Ag2BaBS4 in I-42m, tetragonal
functional: DFT (r2SCAN)
permittivity at 633 nm (ε1): 2.7
permittivity at 633 nm (ε2): 1.5

RbCsSiTeS2 in C2/m, monoclinic
functional: r²SCAN+rVV10 shifted to the HSE06 gap
onset of direct absorption at 1 per μm: 3.36 eV
calculated onset above band gap: 0.44 eV
onset of direct absorption at 10 per μm: 4.09 eV
direct absorption at 589 nm: 0.00 per μm
efficiency of an ideal solar cell 0.5 μm thick by direct absorption: 1.8 %

ordered Rb0.5K1.5N2F in Cm, monoclinic
functional: DFT-PBEsol
formation energy: -1.16 eV per atom

Sr2ZnSi in Amm2
functional: DFT (r2SCAN)
field gradient Vzz (Zn): 7.55 ×10²¹ V/m²
field gradient's asymmetry (Zn): 0.59
quadrupole coupling size (Zn): 22.3 MHz
highest NQR line (Zn): 6.31 MHz
field gradient Vzz (Si): 1.75 ×10²¹ V/m²
field gradient's asymmetry (Si): 0.96